Calculated properties

Calculations on 2H-NbS2 with GFN1-xTB (tight binding) yield a unit-cell volume (Z = 2) of 97.72 Å³ and a volume per atom of 16.29 Å³.
With HSE06+D3, we obtain for BeS (#160) a unit cell volume (hexagonal axes, 30 atoms) of 414.3 Å³ and a volume per atom of 13.81 Å³.
Calculations on CsH (#87) with r2SCAN yield a volume of the conventional unit cell of 626.9 Å³ and a number of formula units Z of 8.
Calculations on NaLiZnO2 (#156) with LDA yield a volume of the conventional unit cell of 51.22 Å³, a number of atoms in the cell of 5 and a volume per atom of 10.24 Å³.
With vdW-DF-C09, we obtain for Mg2Sc3Hf (P4/mmm) a volume of the conventional unit cell (6 atoms) of 135.9 Å³.
With PBE+D3(BJ), we obtain for HfSnTe4 (#164) a unit cell volume of 181.0 Å³ and a number of atoms in the cell of 6.
Calculations on Ag2Zn2O3(O2) (C2) with r2SCAN yield a volume of the conventional unit cell of 242.3 Å³ and a number of atoms in the cell of 18.
Calculations on CrGa4 (Im-3m) with r2SCAN yield a unit cell volume (10 atoms) of 175.6 Å³.
Calculations on Rh3P3I5Br (#157) with r²SCAN+D3(BJ)-ATM+SOC yield a unit cell volume (12 atoms) of 304.4 Å³.
Calculations on Mn3NiTi2O8 (R-3m) with rigid-ion Morse (force field) (remark: not the ground state) yield a conventional cell volume (hexagonal axes, 42 atoms) of 480.7 Å³.
Calculations on Co2RhPt (P2/m) with r2SCAN yield a conventional cell volume of 103.4 Å³ and a number of atoms in the cell of 8.
With r2SCAN, we obtain for In5AlP6 (Cm) a unit cell volume of 593.9 Å³ and a number of formula units Z of 2.
Calculations on LaScPtCoZn4 (#38) with PBEsol yield a volume of the conventional unit cell of 278.2 Å³ and a number of atoms in the cell of 16.
With r²SCAN+rVV10, we obtain for CH7ClCuN2O6 (#62) a volume of the conventional unit cell of 685.4 Å³, a number of atoms in the cell of 72 and a volume per atom of 9.520 Å³.
Calculations on AgBSe2 (I-42d) with r²SCAN+rVV10 yield a unit cell volume (16 atoms) of 301.4 Å³ and a volume per atom of 18.84 Å³.
With PBEsol, we obtain for MnGa2SnO6 (#187) a volume of the conventional unit cell of 114.2 Å³ and a number of atoms in the cell of 10.
With PBEsol, we obtain for Ir4Sb3AsSe4 (#146) a cell volume V (hexagonal axes) of 690.2 Å³, a number of formula units Z of 3 and a volume per atom of 19.17 Å³.
Calculations on Co2Ni3Cu2 (#8) with HSE06 (remark: doubtful) yield a unit cell volume of 164.3 Å³ and a number of atoms in the cell of 14.
With r2SCAN, we obtain for Cd2HgZnSe2S2 (#25) a conventional cell volume of 204.7 Å³ and a number of atoms in the cell of 8.
Calculations on Ni3BeB (#204) with r2SCAN yield a unit cell volume (40 atoms) of 391.2 Å³ and a volume per atom of 9.780 Å³.
Calculations on Fe2AlMoO6 (R3) with r²SCAN+U yield a unit-cell volume (hexagonal axes) of 305.7 Å³ and a number of formula units Z of 3.
Calculations on LiCuRuF6 (C2) with r²SCAN+rVV10 yield a unit cell volume of 192.6 Å³ and a number of formula units Z of 2.
Calculations on TlCuZn10S12 (#143) with r²SCANh yield a volume of the unit cell (24 atoms) of 480.0 Å³ and a volume per atom of 20.00 Å³.
Calculations on ScTa2V (Pmm2) with PET-OMat-S (machine-learned potential) yield a unit cell volume (4 atoms) of 73.23 Å³.
With r2SCAN, we obtain for UBN (#63) a cell volume of 142.9 Å³ and a number of formula units Z of 4.
With MACE-MPA-0 (machine-learned potential), we obtain for WPd8 (#139) a unit cell volume (18 atoms) of 276.6 Å³ and a volume per atom of 15.37 Å³.
Calculations on AlGa3Te2Se2 (P1) with rev-vdW-DF2 yield a conventional cell volume of 223.4 Å³ and a number of atoms in the cell of 8.
With r2SCAN, we obtain for LiCd2InSb4 (Pc) a unit-cell volume of 465.8 Å³ and a number of atoms in the cell of 16.
With r2SCAN, we obtain for NaCaN2 (#44) a unit cell volume of 116.2 Å³ and a number of atoms in the cell of 8.
With HISS, we obtain for AlNi (#65) a volume of the unit cell of 162.6 Å³ and a number of formula units Z of 6.
Calculations on Co2InGe (#225) with WC yield a cell volume (Z = 4) of 214.4 Å³.
With HSE06, we obtain for CdZn3Te4 (#160) a conventional cell volume (hexagonal axes) of 733.1 Å³, a number of formula units Z of 3 and a volume per atom of 30.55 Å³.